DFT results

Within HSEsol, Sn₈Be₇CrSb₁₆ in I4̄ is found to have a total magnetic moment per formula unit of 4.05 μB.

Within DFT (LDA), Ru₃O₄ in Fd3̄m (remark: other calculations of this phase find no net moment) is found to have a total magnetic moment per formula unit of 0.65 μB.

Within DFT (r2SCAN), W₅Al₁₂N₁₃ in I4̄m2 is found to have a total magnetic moment per formula unit of 0.00 μB.

Within DFT-PBEsol, MgCdCu2O4 in Pm (remark: doubtful: the cell may not be fully relaxed; another spin order may be lower) is found to have a total magnetic moment per formula unit of 1.36 μB.

AlCo₃₅Y₁₂B₂₄ in Cmmm was studied in DFT (r2SCAN) (remark: the magnetic order is undecided), where its total magnetic moment per formula unit equals 1.29 μB.

BiPbS₃Cl in C2/m was studied in r2SCAN+rVV10, where its total magnetic moment per formula unit equals 0.00 μB.

V₂Cs₄O₇ in C2/m was studied in r2SCAN+rVV10, where its total magnetic moment per formula unit equals 0.00 μB.

Within DFT-PBE, MoVSe4 in P-6m2 is found to have a total magnetic moment per formula unit of 0.93 μB.

Within rev-vdW-DF2, InBi₃Se₆ in R3m is found to have a total magnetic moment per formula unit of 0.00 μB.

Within DFT (r2SCAN), AlCo₂O₄ spinel (remark: another spin order may be lower) is found to have a total magnetic moment per formula unit of 7.0 μB.

Within rMGGAC, PbFeMn₂ in F4̄3m (remark: not the ground state; doubtful) is found to have a total magnetic moment per formula unit of 1.84 μB.

VAc₃O₇ in P6₃ was studied in DFT (r2SCAN), where its total magnetic moment per formula unit equals 0.00 μB.

VZrSe₂Te₂ in Pm was studied in PBE+D3(BJ) (remark: another spin order may be lower), where its total magnetic moment per formula unit equals 1.29 μB.

MnLi₂I₆ in R3̄ was studied in r2SCAN+rVV10, where its total magnetic moment per formula unit equals 3.00 μB.

Within DFT (r2SCAN), WRu3B in Pm-3m is found to have a total magnetic moment per formula unit of 0.00 μB.

Be₃MgPo₂Te₂ in P4̄m2 was studied in r2SCAN+rVV10, where its total magnetic moment per formula unit equals 0.00 μB.

ZnPt₂Ba₆ in C2/m was studied in DFT (r2SCAN) (remark: the magnetic order is undecided), where its total magnetic moment per formula unit equals 0.54 μB.

Cs2HgI4 in P21/m was studied in r2SCAN+rVV10, where its total magnetic moment per formula unit equals 0.00 μB.

Within DFT (r2SCAN), ZnMgRb₂F₆ in P4/mmm is found to have a total magnetic moment per formula unit of 0.00 μB.

monoclinic GaTe in C2/m was studied in DFT (r2SCAN), where its total magnetic moment per formula unit equals 0.00 μB.

Mn3Fe4 in I4/mmm was studied in DFT (r2SCAN) (remark: the magnetic order is undecided), where its total magnetic moment per formula unit equals 3.80 μB.

NiTeO₄ in P2₁/c was studied in r2SCAN+U+rVV10, where its total magnetic moment per formula unit equals 0.00 μB.

Within DFT (r2SCAN), Al₃ZrSc₁₂ in P6̄m2 (remark: the magnetic order is undecided) is found to have a total magnetic moment per formula unit of 0.00 μB.

Mg₂Cu₆Li₂Na₂As₄S₁₃ in I222 was studied in hybrid DFT (HSE06), where its total magnetic moment per formula unit equals 0.00 μB.

Within r2SCAN+rVV10, Be₂Ni₃Sb₂ in R3̄m is found to have a total magnetic moment per formula unit of 0.00 μB.

Within DFT (r2SCAN), InAu₈Ag₂ in C2/m is found to have a total magnetic moment per formula unit of 0.00 μB.

NiCr2S4 in Fd-3m was studied in DFT (r2SCAN) (remark: doubtful), where its total magnetic moment per formula unit equals 4.14 μB.

Within DFT (r2SCAN), BaPo in Fm-3m is found to have a total magnetic moment per formula unit of 0.00 μB.

Within r2SCAN+D3, C15 Fe₂Zr is found to have a total magnetic moment per formula unit of 3.5 μB.

Al₄Ru₅Mn in P4/mmm was studied in DFT (r2SCAN) (remark: other calculations of this phase find no net moment), where its total magnetic moment per formula unit equals 2.04 μB.

Cu₂Rb₃Ge₂Cl₁₃ in Cm was studied in r2SCAN+rVV10, where its total magnetic moment per formula unit equals 0.00 μB.

Within DFT (r2SCAN), Ru₂ZrHf in Fm3̄m is found to have a total magnetic moment per formula unit of 0.00 μB.